{"formula": "Zn3(AsO4)2", "sg": "P21/c", "xc": "r2SCAN", "electron Frohlich coupling": 2.40, "electron polaron binding [meV]": 110, "electron polaron mass [m_e]": 0.57, "hole Frohlich coupling": 5.97, "mean longitudinal polar phonon [meV]": 45}
{"formula": "bismuth nickel oxide (Bi₂NiO₆)", "sg": "Pnnm, no. 58", "case": "at 300 K", "xc": "r2SCAN+U", "median free path (heat carriers) [nm]": 94, "median speed (heat carriers) [km/s]": 2.6, "median lifetime (heat carriers) [ps]": 29}
{"formula": "cubic Co₂FeSi(110) on top of cubic AlSb(110)", "xc": "r2SCAN+rVV10 with HSE06 band edges", "remark": "this method failed a lab check: a barrier's change between two metals on one substrate", "electron barrier [eV]": 0.78, "hole barrier [eV]": 0.77}
{"formula": "calcium zinc iridium oxide (Ca₂ZnIrO₆)", "sg": "C2/m, no. 12", "xc": "r2SCAN", "bulk over shear modulus": 3.03, "longitudinal sound speed [km/s]": 5.95, "transverse sound speed [km/s]": 2.85, "mean sound speed [km/s]": 3.20, "Debye temperature [K]": 421, "minimum lattice thermal conductivity [W/(m K)]": 1.3}
{"formula": "S₄Se₄V₅", "sg": "C2/m, no. 12", "xc": "r2SCAN shifted to the HSE06 gap", "calculated onset above band gap [eV]": 0.24, "onset of direct absorption at 10 per μm [eV]": 1.05, "direct absorption at 589 nm [per μm]": 32, "efficiency of an ideal solar cell 0.5 μm thick by direct absorption [%]": 17.7}
{"formula": "chalcopyrite P₂SiZn", "xc": "r2SCAN with HSE06 band edges", "p type limit above valence band [eV]": -0.07, "n type limit below conduction band [eV]": -0.07}
{"formula": "K2Pb2Te3", "sg": "C2/c", "xc": "r2SCAN+rVV10", "bulk modulus [GPa]": 23}
{"formula": "GeNi₂Si", "sg": "Pmn2₁, no. 31", "xc": "PBEsol", "density of states within about 0.4 eV of the Fermi level [states/eV per atom]": 0.291, "shear modulus (Hill average) [GPa]": 73.52, "Young's modulus (Hill average) [GPa]": 192.6, "Poisson's ratio (Hill average)": 0.310, "longitudinal speed of sound in a polycrystal [km/s]": 6.056, "transverse speed of sound in a polycrystal [km/s]": 3.179}
{"formula": "AsBInP", "sg": "P3m1, no. 156", "xc": "r2SCAN", "bulk modulus [GPa]": 84}
{"formula": "intermetallic TaW₂", "sg": "P6₃/mmc, no. 194", "xc": "HSE06", "density of states within about 0.4 eV of the Fermi level [states/eV per atom]": 0.552, "shear modulus (Hill average) [GPa]": 104.4, "Young's modulus (Hill average) [GPa]": 278.2, "elastic constant C11 [GPa]": 443.2, "elastic constant C12 [GPa]": 198.2, "elastic constant C13 [GPa]": 194.6}
{"formula": "La₃NiRh₃Ge₄", "sg": "Immm, no. 71", "case": "random alloy", "xc": "r2SCAN", "energy of formation [eV/atom]": -0.9}
{"formula": "intermetallic MgPd₂Sn", "sg": "Fm-3m, no. 225", "xc": "r2SCAN", "interband ε2 (0.5 eV)": 18, "interband ε2 (0.75 eV)": 4.1, "interband ε2 (1 eV)": 1.9, "interband ε2 (1.25 eV)": 1.0, "interband ε2 (1.5 eV)": 0.66, "interband ε2 (2 eV)": 1.5}
{"formula": "lithium nickel oxide (LiNi₇O₈)", "sg": "Cmmm, no. 65", "xc": "r2SCAN", "density [g/cm³]": 6.38, "energy above competing phases [meV/atom]": -2, "cohesive energy [eV/atom]": 4.82}
{"formula": "intermetallic Zr₃Ga₃Al", "sg": "C2/m, no. 12", "case": "(001) surface plane, 12.6 Å film", "xc": "HSE06", "density of states within about 0.2 eV of the Fermi level [states/eV per atom]": 0.419}
{"formula": "film of rhombohedral SmSI(0001) on orthorhombic In₄Te₃(100)", "xc": "r2SCAN+rVV10", "work of separation [J/m²]": 0.254, "shortest distance across [Å]": 3.31, "interface dipole [eV]": -0.307}
{"formula": "C₇H₈BrNO₂", "sg": "P2₁/c, no. 14", "xc": "r2SCAN+rVV10", "electron density of states mass [m_e]": 3.1, "effective density of conduction states at 300 K [per cm³]": 1.4e+20, "distance to the next conduction band [eV]": 0.00, "hole mass [m_e]": 5.3, "hole density of states mass [m_e]": 8.5, "effective density of valence states at 300 K [per cm³]": 6.2e+20}